First-principles data

r²SCAN predicts that La2O(CN2)2 (C2/c) has a C$_{11}$ of 168 GPa, a C$_{12}$ of 65.2 GPa, a C$_{13}$ of 67.5 GPa, a C$_{22}$ of 163 GPa, a C$_{23}$ of 77.3 GPa and a C$_{33}$ of 145 GPa.
r²SCAN predicts that ZrInCuS$_3$ (P2$_1$/m) has a C$_{11}$ of 49.7 GPa, a C$_{12}$ of 22.8 GPa, a C$_{13}$ of 31.5 GPa, a C$_{22}$ of 108 GPa, a C$_{23}$ of 22.6 GPa and a C$_{33}$ of 75.2 GPa.
r²SCAN predicts that Ir$_2$Rh$_6$Ni (P$\bar{1}$) has a C$_{24}$ of 1.4 GPa, a C$_{25}$ of -14.9 GPa, a C$_{26}$ of -2.0 GPa, a C$_{34}$ of -0.3 GPa, a C$_{35}$ of -3.2 GPa and a C$_{36}$ of -0.7 GPa.
r²SCAN predicts that Li4Ta3NbO12 (R3) has a C$_{11}$ of 232 GPa, a C$_{12}$ of 57.2 GPa, a C$_{13}$ of 81.1 GPa, a C$_{33}$ of 274 GPa, a C$_{44}$ of 84.7 GPa and a C$_{14}$ of 1.3 GPa.